Computed values

Formula  Space group  Theory  Result
AgInSn  Cm  r2SCAN  energy above hull 89 meV/atom; cohesive energy 2.79 eV/atom; states at Fermi level 0.29 per eV per atom; unenhanced Sommerfeld coefficient 2.04 mJ/(mol K²); density 7.84 g/cm³; formation energy with spin-orbit coupling 0.049 eV/atom
monoclinic Y6Sb3AsSe2  C2/m  r2SCAN+rVV10  energy above hull 17 meV/atom; cohesive energy 5.28 eV/atom; states at Fermi level 0.28 per eV per atom; unenhanced Sommerfeld coefficient 7.9 mJ/(mol K²); density 5.87 g/cm³; formation energy with spin-orbit coupling -1.708 eV/atom
Sr2Zn3  Cmce  r2SCAN  energy above hull 28 meV/atom; cohesive energy 1.80 eV/atom; states at Fermi level 0.54 per eV per atom; unenhanced Sommerfeld coefficient 6.30 mJ/(mol K²); density 4.76 g/cm³
cubic WFe4Zn  F-43m  r2SCAN  energy above hull 194 meV/atom; cohesive energy 4.50 eV/atom; states at Fermi level 0.56 per eV per atom; unenhanced Sommerfeld coefficient 7.86 mJ/(mol K²); density 10.47 g/cm³; formation energy with spin-orbit coupling 0.193 eV/atom
tetragonal CrRh2Cu  P4/mmm  r2SCAN  energy above hull 56 meV/atom; cohesive energy 4.62 eV/atom; states at Fermi level 0.81 per eV per atom; unenhanced Sommerfeld coefficient 7.60 mJ/(mol K²); density 10.19 g/cm³
rhombohedral Sc2Zn15Al2  R-3m  r2SCAN  energy above hull 8 meV/atom; cohesive energy 2.17 eV/atom; states at Fermi level 0.19 per eV per atom; unenhanced Sommerfeld coefficient 8.7 mJ/(mol K²); density 6.52 g/cm³
tetragonal LaRhH2  P4/mmm  r2SCAN  energy above hull 31 meV/atom; cohesive energy 4.16 eV/atom; states at Fermi level 0.35 per eV per atom; unenhanced Sommerfeld coefficient 3.32 mJ/(mol K²); density 7.71 g/cm³
tetragonal HfZnIn2  P4/mmm  r2SCAN  energy above hull 35 meV/atom; cohesive energy 3.36 eV/atom; states at Fermi level 0.27 per eV per atom; unenhanced Sommerfeld coefficient 2.60 mJ/(mol K²); density 9.98 g/cm³; formation energy with spin-orbit coupling -0.203 eV/atom
cubic TiIr7  Fm-3m  r2SCAN  energy above hull 0.0 meV/atom; cohesive energy 7.23 eV/atom; states at Fermi level 0.57 per eV per atom; unenhanced Sommerfeld coefficient 10.80 mJ/(mol K²); density 20.31 g/cm³; formation energy with spin-orbit coupling -0.406 eV/atom
orthorhombic Ti4CN2  Cmcm  r2SCAN  energy above hull 94 meV/atom; cohesive energy 6.56 eV/atom; states at Fermi level 0.27 per eV per atom; unenhanced Sommerfeld coefficient 4.55 mJ/(mol K²); density 5.19 g/cm³
monoclinic PuICl  C2/m  r2SCAN+rVV10  energy above hull 75 meV/atom; cohesive energy 3.95 eV/atom; states at Fermi level 0.70 per eV per atom; unenhanced Sommerfeld coefficient 4.92 mJ/(mol K²); density 6.87 g/cm³; formation energy with spin-orbit coupling -1.729 eV/atom
tetragonal LaCr4C4  I4/m  r2SCAN  energy above hull 26 meV/atom; cohesive energy 5.47 eV/atom; states at Fermi level 0.43 per eV per atom; unenhanced Sommerfeld coefficient 9.18 mJ/(mol K²); density 6.31 g/cm³
trigonal CePaCo2P2  P-3m1  r2SCAN  energy above hull 14 meV/atom; cohesive energy 5.55 eV/atom; states at Fermi level 0.44 per eV per atom; unenhanced Sommerfeld coefficient 6.24 mJ/(mol K²); density 8.99 g/cm³; formation energy with spin-orbit coupling -1.136 eV/atom
tetragonal MnAu4Zn3  I4/mmm  r2SCAN  energy above hull 8 meV/atom; cohesive energy 2.92 eV/atom; states at Fermi level 0.26 per eV per atom; unenhanced Sommerfeld coefficient 4.96 mJ/(mol K²); density 13.63 g/cm³; formation energy with spin-orbit coupling -0.261 eV/atom
Y2Au4ZnSi3  P-4m2  r2SCAN  energy above hull 14 meV/atom; cohesive energy 4.36 eV/atom; states at Fermi level 0.28 per eV per atom; unenhanced Sommerfeld coefficient 6.5 mJ/(mol K²); density 9.97 g/cm³; formation energy with spin-orbit coupling -0.652 eV/atom
tetragonal Mg2PdZn  P4/mmm  r2SCAN  energy above hull 45 meV/atom; cohesive energy 2.67 eV/atom; states at Fermi level 0.29 per eV per atom; unenhanced Sommerfeld coefficient 2.68 mJ/(mol K²); density 5.56 g/cm³